Task: estimate the PET-OMat, harmonic, at constant volume, on a structure that the potential relaxed and DFT didn't result for Bi2NiSe5Sr (space group P21/m).
Answer: MLIP harmonic CV(298 K) 217.8 J/(mol K)

Q: What does a learned potential, harmonic, at constant volume, without any electrons' part, on a structure that the potential relaxed and DFT didn't give for ordered Ca6Sn0.125Ge0.875O8 (space group Fm-3m)?
A: The MLIP harmonic CV(298 K) is 300 J/(mol K).